First-principles data

When manganese aluminum boride MAB phase [Cmmm, No. 65] is calculated with r²SCAN+rVV10 (remark: other calculations of this phase find no net moment), the magnetic moment is 0.90 μB/formula unit. When cubic TaIr2Zn [Fm-3m, No. 225] is calculated with PBE, the total magnetic moment per formula unit is 0.00 μB. We ran HSE06 on rhombohedral La2MnFeO6 [R-3, No. 148] and found that its magnetic moment per formula unit is 7.0 μB. We ran optB88-vdW on monoclinic Co2PdNi2 [C2/m, No. 12] (remark: another spin order may be lower) and found that its total magnetic moment is 5.00 μB per formula unit. We ran r²SCAN+U on rhombohedral CrWF6 [R-3, No. 148] and found that its total spin moment is 0.00 μB per formula unit. When CoO2 [I4/m] is calculated with r²SCAN+rVV10, the magnetic moment per formula unit is 0.00 μB. When monoclinic Fe2Ni3 [C2/m, No. 12] is calculated with PBEsol, the net magnetic moment is 7.00 μB/formula unit. When rhombohedral Sr8AuN4 [R-3m, No. 166] is calculated with r²SCAN+rVV10, the magnetic moment per formula unit is 0.00 μB.